Computed values

compound & theory & remark & result \\
\hline
MoTe$_{2}$/HfNCl vdW heterojunction & r2SCAN+rVV10 with HSE06 band edges & - & conduction band offset E$_{c}$(MoTe$_{2}$) − E$_{c}$(HfNCl) 0.442 eV \\
HfSSe/WTeSe vdW heterojunction & r2SCAN+rVV10 with HSE06 band edges & - & conduction band offset E$_{c}$(HfSSe) − E$_{c}$(WTeSe) -0.846 eV \\
PtSSe/MoSeS vdW heterojunction & r2SCAN+rVV10 with HSE06 band edges & - & conduction band offset E$_{c}$(PtSSe) − E$_{c}$(MoSeS) 0.425 eV \\
YOI/SiH vdW heterojunction & r2SCAN+rVV10 with HSE06 band edges & - & conduction band offset E$_{c}$(YOI) − E$_{c}$(SiH) 0.245 eV \\
ZrNI on SnSe2 & r2SCAN+rVV10 with HSE06 band edges & - & conduction band offset E$_{c}$(ZrNI) − E$_{c}$(SnSe$_{2}$) 0.832 eV \\
ScOBr on InSe & r2SCAN+rVV10 with HSE06 band edges & - & conduction band offset E$_{c}$(ScOBr) − E$_{c}$(InSe) 0.798 eV \\
HfSSe/MoSeTe vdW heterojunction & r2SCAN+rVV10 with HSE06 band edges & unreliable, as it has next to no gap & conduction band offset E$_{c}$(HfSSe) − E$_{c}$(MoSeTe) -1.28 eV \\
MgAl$_{2}$S$_{4}$/HfS$_{2}$ vdW heterojunction & r2SCAN+rVV10 with HSE06 band edges & - & conduction band offset E$_{c}$(MgAl$_{2}$S$_{4}$) − E$_{c}$(HfS$_{2}$) 1.95 eV \\
In2Se3-tet/PtSe$_{2}$ vdW heterojunction & r2SCAN+rVV10 with HSE06 band edges & - & conduction band offset E$_{c}$(In$_{2}$Se$_{3}$-tet) − E$_{c}$(PtSe$_{2}$) 0.101 eV \\
WSe2 on PtTeSe & r2SCAN+rVV10 with HSE06 band edges & - & conduction band offset E$_{c}$(WSe$_{2}$) − E$_{c}$(PtTeSe) 0.921 eV \\
HfSSe on PdS2 & r2SCAN+rVV10 with HSE06 band edges & - & conduction band offset E$_{c}$(HfSSe) − E$_{c}$(PdS$_{2}$) -0.771 eV \\
PtTeSe/ZrSe$_{2}$ vdW heterojunction & r2SCAN+rVV10 with HSE06 band edges & - & conduction band offset E$_{c}$(PtTeSe) − E$_{c}$(ZrSe$_{2}$) 0.354 eV \\